With DFT-r2SCAN, we obtain for Au3Sb2 [R-3m] an optical dielectric constant (real part, 633 nm) of -33 and an imaginary relative permittivity (2nk) at 633 nm of 25.